According to r²SCAN, Tm(SeO3)F in P2_1/c, monoclinic has a volume per atom of 12.9 Å3/atom. According to r2SCAN+rVV10, C8H7ClFNO in Cc, monoclinic has a shortest H–N distance of 1.03 angstrom, a shortest C–H distance of 1.08 angstrom, a shortest C–O distance of 1.23 angstrom, a shortest C–F distance of 1.35 angstrom, a shortest C–C bond length of 1.38 angstrom and a shortest C–Cl distance of 1.77 angstrom. According to r2SCAN+rVV10 with HSE06 band edges, interstitial H in 1T-PtS2 in P-3m1 (remark: further charges may be stable) has a trap level E_t − E_v (+1/-1) of 0.84 eV and a trap depth E_c − E_t (+1/-1) of 0.38 eV. According to r²SCAN, the Hf-Ti-In compound HfTi3In3 in P6_3/m, hexagonal has a per-atom electron population of the occupied In(5p) states of 2.3 and a barycentre of the filled part of the In 5p band referenced to the Fermi energy of -3.01 eV.